Calculated properties

compound & space group & functional & result \\
\hline
La6BiSb2As3 & C2/m & r2SCAN+rVV10 & La 5d PDOS at E_F (states/eV/La atom) 0.064; La 4f PDOS at E_F (states/eV/La atom) 0.015; Bi 6s PDOS at E_F (states/eV/Bi atom) 0.00; Bi 6p PDOS at E_F (states/eV/Bi atom) 0.10; Sb 5s PDOS at E_F (states/eV/Sb atom) 0.00; Sb 5p PDOS at E_F (states/eV/Sb atom) 0.065 \\
FeRu3 & Pmmn & r2SCAN & Fe 3d PDOS at E_F (states/eV/Fe atom) 0.58; Ru 4d PDOS at E_F (states/eV/Ru atom) 0.79 \\
Hf2CP & R-3m & r2SCAN & Hf 5d PDOS at E_F (states/eV/Hf atom) 0.41; C 2p PDOS at E_F (states/eV/C atom) 0.11; P 3p PDOS at E_F (states/eV/P atom) 0.16 \\
Fe-Ni-Al compound Fe3NiAl4 & P2/m, #10 & r2SCAN & Ni 3d PDOS at E_F (states/eV/Ni atom) 0.28; Fe 3d PDOS at E_F (states/eV/Fe atom) 0.65; Al 3p PDOS at E_F (states/eV/Al atom) 0.14 \\
Ce4ReBr5 (cerium rhenium bromide) & C2/m, #12 & r2SCAN+U & Ce 5d PDOS at E_F (states/eV/Ce atom) 0.50; Ce 4f PDOS at E_F (states/eV/Ce atom) 0.11; Re 5d PDOS at E_F (states/eV/Re atom) 0.32; Br 4p PDOS at E_F (states/eV/Br atom) 0.039 \\
La-Np-Sn compound LaNpSn6 & P4/mmm, #123 & r2SCAN & La 5d PDOS at E_F (states/eV/La atom) 0.40; La 4f PDOS at E_F (states/eV/La atom) 0.21; Np 6d PDOS at E_F (states/eV/Np atom) 0.39; Np 5f PDOS at E_F (states/eV/Np atom) 0.82; Sn 5s PDOS at E_F (states/eV/Sn atom) 0.072; Sn 5p PDOS at E_F (states/eV/Sn atom) 0.40 \\
CrMn6Ge6 (chromium manganese germanide) & P6/mmm, #191 & r2SCAN & Cr 3d PDOS at E_F (states/eV/Cr atom) 0.54; Mn 3d PDOS at E_F (states/eV/Mn atom) 0.45; Ge 4s PDOS at E_F (states/eV/Ge atom) 0.016; Ge 4p PDOS at E_F (states/eV/Ge atom) 0.15 \\
Y-Sc-Fe compound YSc2Fe & P4/mmm, #123 & r2SCAN & Y 4d PDOS at E_F (states/eV/Y atom) 1.55; Sc 3d PDOS at E_F (states/eV/Sc atom) 0.73; Fe 3d PDOS at E_F (states/eV/Fe atom) 1.27 \\
Pd4SnSb & C2/m & r2SCAN & Pd 4d PDOS at E_F (states/eV/Pd atom) 0.28; Sn 5s PDOS at E_F (states/eV/Sn atom) 0.10; Sn 5p PDOS at E_F (states/eV/Sn atom) 0.47; Sb 5s PDOS at E_F (states/eV/Sb atom) 0.089; Sb 5p PDOS at E_F (states/eV/Sb atom) 0.50 \\
CaMn2SbO4 & C2/c, #15 & r2SCAN+U & Ca 3d PDOS at E_F (states/eV/Ca atom) 0.010; Mn 3d PDOS at E_F (states/eV/Mn atom) 0.015; Sb 5s PDOS at E_F (states/eV/Sb atom) 0.047; Sb 5p PDOS at E_F (states/eV/Sb atom) 0.23; O 2p PDOS at E_F (states/eV/O atom) 0.026 \\
BaCu6As2 (barium copper arsenide) & P4/mmm, #123 & r2SCAN & Ba 5d PDOS at E_F (states/eV/Ba atom) 0.23; Cu 3d PDOS at E_F (states/eV/Cu atom) 0.15; As 4s PDOS at E_F (states/eV/As atom) 0.014; As 4p PDOS at E_F (states/eV/As atom) 0.53 \\
Sc-Sn-Bi compound Sc2Sn3Bi & I4_1/amd, #141 & r2SCAN & Sc 3d PDOS at E_F (states/eV/Sc atom) 0.56; Sn 5s PDOS at E_F (states/eV/Sn atom) 0.042; Sn 5p PDOS at E_F (states/eV/Sn atom) 0.26; Bi 6s PDOS at E_F (states/eV/Bi atom) 0.046; Bi 6p PDOS at E_F (states/eV/Bi atom) 0.24 \\